At the r2SCAN meta-GGA level, Mg2TlIn5Si2As2P8 (P-421m) shows a net moment per formula unit of 0.00 μB.
According to vdW-DF-cx, Rb2GeCl6 (Fm-3m) has a net moment per formula unit of 0.00 μB.
According to r2SCAN+rVV10, perovskite BaZrS3 (Pnma) has a net moment per formula unit of 0.00 μB.
According to r2SCAN meta-GGA, Cs2TlCuF6 (cesium thallium copper fluoride) (Fm-3m) has a net moment per formula unit of 0.00 μB.
At the HSE06 hybrid DFT level, LiCu2SbS4 (I-4) shows a net moment per formula unit of 0.00 μB.
According to r2SCAN meta-GGA, LaMgRh3Ga (P-6m2) has a net moment per formula unit of 0.00 μB.
At the r2SCAN meta-GGA level, intermetallic Sc3Ni (Pnma) shows a net moment per formula unit of 0.00 μB.
According to r2SCAN meta-GGA, intermetallic RbFe12Co14Ga4 (P4/mmm) (remark: the magnetic order is undecided) has a net moment per formula unit of 61.00 μB.
According to r2SCAN meta-GGA, LiZnAs (P4/nmm) has a net moment per formula unit of 0.00 μB.
According to GGA-PBEsol, MnFe3 (R-3m) (remark: another spin order may be lower) has a net moment per formula unit of 7.09 μB.
According to r2SCAN meta-GGA, Fe5N (iron nitride) (C2221) has a net moment per formula unit of 13.29 μB.
At the r2SCAN meta-GGA level, PrClF2 (P21/m) (remark: 4f moments left out) shows a net moment per formula unit of 0.00 μB.
According to GGA-PBE, SmRhSe (samarium rhodium selenide) (F-43m) (remark: 4f moments left out) has a net moment per formula unit of 0.00 μB.
At the GGA-PBE level, YMn3B2 (yttrium manganese boride) (P6/mmm) shows a net moment per formula unit of 5.03 μB.
At the LAK level, Fe4Ir2GaSi (iron iridium gallium silicide) (P-4m2) shows a net moment per formula unit of 11.58 μB.
According to r2SCAN meta-GGA, YPaPoO6 (C2/m) has a net moment per formula unit of 0.00 μB.
According to r2SCAN meta-GGA, Fe3Ni3Si2 (iron nickel silicide) (Pmmm) has a net moment per formula unit of 0.00 μB.
At the r2SCAN meta-GGA level, NbIrB3 (Cmcm) shows a net moment per formula unit of 0.00 μB.
At the r2SCAN meta-GGA level, CaIrO3 (Cmcm) (remark: other calculations of this phase find no net moment) shows a net moment per formula unit of 0.99 μB.
According to r2SCAN meta-GGA, LaOs2Si2B (P4/mmm) has a net moment per formula unit of 0.00 μB.
According to r2SCAN+D3, IrTeI (P21/m) has a net moment per formula unit of 0.00 μB.
At the r2SCAN meta-GGA level, ScTi2N3 (P4/nmm) shows a net moment per formula unit of 0.00 μB.
At the GGA-PBE level, CaPdCoSb2 (calcium palladium cobalt antimonide) (P-4m2) shows a net moment per formula unit of 0.00 μB.
At the r2SCAN meta-GGA level, intermetallic LaNb2Ni9 (R-3m) shows a net moment per formula unit of 0.00 μB.